Task: estimate the r2SCAN meta-GGA result for La3Rh4Ge4 (space group Immm).
Answer: mean interband ε2 from 800 to 2500 nm 38

Task: estimate the perturbation theory (r²SCAN) result for Bi2Si3O9 (space group P63/m).
Answer: electronic permittivity, as AMSET was given it 3.4